Simulation summary

triclinic C4H14F2N2O10P2U2 (P-1, #2) / r²SCAN+rVV10 / mean force-constant self-term for N 914 N/m / mean force-constant self-term for H 230 N/m / mean force-constant self-term for U 776 N/m / mean force-constant self-term for C 849 N/m / mean force-constant self-term for P 948 N/m / mean force-constant self-term for O 298 N/m
Nb7Cu (P4/mmm) / GFN1-xTB (tight binding) / min. optical phonon freq. at Γ (imag. as negative) 65.07 cm-1
MoTiCN (P2/m) / HISS / cell volume per atom 10 Å³ per atom
cubic MgTaFe4 (F-43m, #216) / r2SCAN meta-GGA / unscreened Drude plasma energy 3.32 eV / lowest-energy plasmon 19.17 eV / solar absorptance αs (opaque) 40 % / daylight transmittance of a 10 nm film 19 % / average interband dielectric loss factor ε″ over the 800–2500 nm band 49
cubic LuNi6Se8 (Fm-3m, #225) / PET-OMat-S (machine-learned potential) / min. optical phonon freq. at Γ (imag. as negative) 59.95 cm-1
CaSc2TiO6 (R3) / r2SCAN meta-GGA / highest thickness-shear piezoelectric coupling K² 2.8 % / maximum effective transverse piezoelectric stress constant of a clamped thin film 0.79 C/m2 / largest piezoelectric energy harvesting (PEH) figure of merit 3.4 GPa
cubic TiFeNiAl (F-43m, #216), ε_biax = +4.5% in the (001) plane / r2SCAN meta-GGA / computed Eg 0.0 eV
monoclinic Ba2LaZrO6 (C2/m, #12), P = 4 GPa / DFT (PBEsol) / min. optical phonon freq. at Γ (imag. as negative) 59.52 cm-1
monoclinic La3YSe6 (P21/c, #14) / r²SCAN+rVV10 / computed Eg 2.2 eV
Rb2Y2US6 (C2/m) / r²SCAN+rVV10 shifted to the HSE06 gap / energy at which direct absorption first reaches 1 per micrometre 2.88 eV / computed optical absorption onset relative to Eg 0.04 eV / energy at which direct absorption first reaches 10 per micrometre 4.61 eV / direct absorption coefficient at 589 nm 0.00 per μm / η_max of an ideal 0.5 μm thick solar cell (direct transitions only) 3.0 %
NaAcSe2 (R-3m) / r²SCAN+rVV10 / 6d-projected electron count per Ac site in the occupied bands 1.8 / 5f-projected electron count per Ac site in the occupied bands 0.5 / normalized first moment of the occupied Ac 5f projected density of states about the VBM -1.79 eV / 4p-projected electron count per Se site in the occupied bands 4.8 / normalized first moment of the occupied Se 4p projected density of states about the VBM -1.11 eV
tetragonal LiY(BH4)4 (P-42m, #111) / r²SCAN+rVV10 / VB1–VB2 splitting 0.25 eV
orthorhombic Dy5CoSb2 (Pnma, #62) / r²SCAN+rVV10 (remark: 4f levels left out) / computed Eg 0.0 eV
Pd5Au5Al2 (C2/m) / r2SCAN meta-GGA / average interband dielectric loss factor ε″ over the 800–2500 nm band 31
orthorhombic BaAuSn4 (Cmcm, #63) / r2SCAN meta-GGA / electronic density of states N(EF) with SO coupling 0.47 per eV per atom
LaPdCuZn (R3m) / HSE06 hybrid DFT / cell volume per atom 20 Å³ per atom